Simulation summary

Q: What does LDA give for antifluorite dilithium selenide (Fm-3m)?
A: The VRH Poisson's ratio is 0.198, the aggregate compressional wave velocity V<sub>P</sub> is 5.008 km/s, the transverse wave speed c<sub>T</sub> in a polycrystalline solid is 3.073 km/s and the elastic Debye temperature θ<sub>D</sub> is 392.7 K.

Task: estimate the GAM result for CrIr (P4/mmm).
Answer: VRH Poisson's ratio 0.220, aggregate compressional wave velocity V<sub>P</sub> 5.931 km/s, transverse wave speed c<sub>T</sub> in a polycrystalline solid 3.553 km/s and elastic Debye temperature θ<sub>D</sub> 498.3 K

Q: What does HSE give for Pd<sub>7</sub>Ag (Fm-3m)?
A: The VRH Poisson's ratio is 0.414, the aggregate compressional wave velocity V<sub>P</sub> is 4.141 km/s, the transverse wave speed c<sub>T</sub> in a polycrystalline solid is 1.587 km/s and the elastic Debye temperature θ<sub>D</sub> is 216.1 K.

Task: estimate the GGA-PBEsol result for cubic perovskite BaMoO<sub>3</sub> (Pm-3m).
Answer: VRH Poisson's ratio 0.291, aggregate compressional wave velocity V<sub>P</sub> 6.711 km/s, transverse wave speed c<sub>T</sub> in a polycrystalline solid 3.642 km/s and elastic Debye temperature θ<sub>D</sub> 516.0 K

Q: What does GGA-PBEsol give for Ba<sub>3</sub>Pt<sub>4</sub>Sn<sub>4</sub> (I-43m)?
A: The VRH Poisson's ratio is 0.422.

Q: What does r²SCAN give for VFeCoAg (Pmmm) (remark: doubtful: it relaxed to a cell whose proportions differ from the given one's by over 8%)?
A: The VRH Poisson's ratio is 0.278, the aggregate compressional wave velocity V<sub>P</sub> is 4.792 km/s, the transverse wave speed c<sub>T</sub> in a polycrystalline solid is 2.659 km/s and the elastic Debye temperature θ<sub>D</sub> is 369.3 K.

Q: What does HSE give for TaMoW<sub>2</sub> (Fm-3m)?
A: The VRH Poisson's ratio is 0.311, the aggregate compressional wave velocity V<sub>P</sub> is 5.220 km/s, the transverse wave speed c<sub>T</sub> in a polycrystalline solid is 2.733 km/s and the elastic Debye temperature θ<sub>D</sub> is 360.0 K.

Task: estimate the rVV10 result for carbon ditelluride (Pa-3).
Answer: VRH Poisson's ratio 0.357

Q: What does HSE give for LiYAuGa (F-43m)?
A: The VRH Poisson's ratio is 0.435, the aggregate compressional wave velocity V<sub>P</sub> is 3.170 km/s, the transverse wave speed c<sub>T</sub> in a polycrystalline solid is 1.076 km/s and the elastic Debye temperature θ<sub>D</sub> is 134.9 K.

Q: What does GGA-PBEsol give for MgCdIn<sub>4</sub>O<sub>8</sub> (F-43m)?
A: The VRH Poisson's ratio is 0.338, the aggregate compressional wave velocity V<sub>P</sub> is 5.697 km/s, the transverse wave speed c<sub>T</sub> in a polycrystalline solid is 2.819 km/s and the elastic Debye temperature θ<sub>D</sub> is 397.0 K.